DFT results

According to DD-RSH-CAM with spin-orbit coupling, GaSiO3 in P-31m has a calculated band gap E_g of 7.18 eV.